Calculated properties

r2SCAN+rVV10 with HSE06 band edges gives a Ge vacancy in GeP$_{2}$ in Pbam (site multiplicity 4, Wyckoff letter h, frac. coords 0.2 0.77 0.5) (remark: further charges may be stable) a unpaired electrons (charge 0) of 0.00 and a unpaired electrons (charge -1) of 1.

r2SCAN meta-GGA gives AlAu$_{3}$Cu in C2/m a plasma frequency of 6.99 eV, a rms Fermi velocity of 10.2 ×10⁵ m/s, a resistivity times mean free path of 10.7 ×10⁻¹⁶ Ω m², a lowest plasma frequency of 6.54 eV, a highest plasma frequency of 7.56 eV and a resistivity times mean free path along best axis of 9.74 ×10⁻¹⁶ Ω m².

r2SCAN with HSE06 band edges predicts that N substituting for O (N_O) in AgSnO(AsO4) in C2/c, #15 (8f lattice site located at 0.1, 0.21, 0.62) has a unpaired electrons (charge +1) of 0.00, a unpaired electrons (charge 0) of 1 and a unpaired electrons (charge -1) of 0.00.

DFT-LDA predicts that CuNiCo in I4mm has a density of states within about 0.2 eV of the Fermi level of 0.956 states/eV per atom, a mean Fermi velocity of 3.023 10⁵ m/s, a spin polarisation near the Fermi level of -63.33 % and a largest spin moment on one atom of 1.586 μB.

PET-OMat-S (machine-learned potential) gives Hf$_{2}$CN in P4/mmm an energy relative to the Pmm2 order of -1.239 meV/atom.

r2SCAN meta-GGA predicts that CoFe2Se4 in C2/m has a largest spin moment within a sphere of 2.92 μB.

DFT (PBEsol) gives CuAg2Sn in I4/mmm a lowest optical phonon at the zone centre (negative if imaginary) of 82.51 cm⁻¹.

HSE06 hybrid DFT predicts that PtSe$_{2}$Br$_{2}$ in C2/m has a theoretical band gap of 1.36 eV.

r2SCAN+rVV10 gives I4/mcm Zr$_{2}$Si(001) deposited on Pm$\bar{3}$m NbO(100) a work of separation of 4.30 J/m², a shortest distance across of 2.03 Å and a contact potential of 1.24 eV.

r2SCAN meta-GGA gives Fe2Ni in Pnma a resistivity times mean free path along worst axis of 12.1 ×10⁻¹⁶ Ω m² and a spin polarisation of current of 77 %.

r2SCAN with HSE06 band edges gives a substitutional P impurity at the Si site in La$_{2}$Si$_{2}$O$_{7}$ in C2/m (under the most favorable growth conditions for the defect) a formation energy with Fermi level in mid gap of 0.25 eV.

r2SCAN+U gives RbCu2UBr8 in P-1 a net magnetic moment of 0.08 μB/atom.

r2SCAN meta-GGA predicts that the (1 0 2) facet of AlGaAg$_{2}$S$_{4}$ in I$\bar{4}$ (top layer S, then Ag$_{2}$GaAlS$_{2}$, from the bulk band edges) has a surface electron affinity of 4.21 eV.

r2SCAN meta-GGA gives PbRb$_{4}$O$_{4}$ in P$\bar{1}$ a hole mass (at 14° from b) of 7.2 m_e, a hole mass (at 16° from [1−11]) of 11 m_e and a hole mass (at 10° from [10−1]) of 16 m_e.

r2SCAN meta-GGA predicts that SnZn$_{4}$Au$_{3}$Ca$_{2}$ in P$\bar{4}$m2 has a permittivity at 633 nm (ε1) of -11 and a permittivity at 633 nm (ε2) of 20.

DFT (PBEsol) gives TaHfCo$_{4}$Si$_{4}$ in Cmmm a lowest optical phonon at the zone centre (negative if imaginary) of 96.79 cm⁻¹, an electron-phonon coupling constant λ of 0.216 and an electrons' mean free path at 300 K of 9.843 nm.